{"formula": "Al4IrNiLu2", "sg": "Amm2, orthorhombic", "case": "-1.5% biaxial strain in the (010) plane", "xc": "PBEsol+DMFT", "largest lasting moment of a d shell in the paramagnet [μB]": 0.038, "largest instantaneous moment of a d shell [μB]": 0.981, "mass enhancement of the quasiparticles": 1.024}